DFT results

HSE06+D3 predicts that BiAsO<sub>3</sub> (P2<sub>1</sub>/c) has a net magnetic moment of 0.00 μB/formula unit.